Computed values

Formula  Symmetry  Functional  Result
Ni6Pt5Cu  Immm  r²SCAN  volume of the conventional unit cell (Z = 2) 307.2 Å³
Ruddlesden-Popper TiSr₂O₄  -  r²SCAN  unit cell volume (Z = 2) 190.3 Å³; volume per atom 13.59 Å³
AgAlTe2  Pmn21  PET-OMat-S (machine-learned potential)  volume of the unit cell 255.0 Å³; number of atoms in the cell 8
ZrTiN₂  #187  GGA-PBEsol  unit cell volume 42.57 Å³; number of formula units Z 1
CuAgCo₂  #10  PET-OMat-S (machine-learned potential)  conventional cell volume 51.69 Å³; number of atoms in the cell 4
AlCr₄  #87  HSEsol+SOC  cell volume V (Z = 2) 113.7 Å³
NbLu₃O₇  #63  r²SCAN  cell volume 549.1 Å³; number of formula units Z 4; volume per atom 12.48 Å³
fcc W  -  GGA-PBEsol  cell volume V 63.77 Å³; number of atoms in the cell 4
α-Fe₅LiO₈  -  r²SCAN+U  conventional cell volume 580.7 Å³; number of formula units Z 4; volume per atom 10.37 Å³
wurtzite CdTe  #186  BLYP  volume of the unit cell (4 atoms) 154.2 Å³
AuAgRh₂Hf₈  #139  GGA-PBEsol  unit-cell volume (24 atoms) 457.5 Å³
Au₂Zr  #139  GGA-PBEsol  volume of the conventional unit cell 109.6 Å³; number of formula units Z 2; volume per atom 18.26 Å³
HgCd₂SSe₂  #156  DFT-LDA  volume of the conventional unit cell (6 atoms) 158.8 Å³; volume per atom 26.47 Å³
Ca12Bi7ScGe12O48  R-3  r²SCANh  conventional cell volume (hexagonal axes, Z = 3) 3216 Å³
Cu2CoScO5  Pna21  r²SCAN+U  unit cell volume (36 atoms) 389.5 Å³
AlFe  Pm-3m  PET-OMat-S (machine-learned potential)  volume of the unit cell 23.76 Å³; number of atoms in the cell 2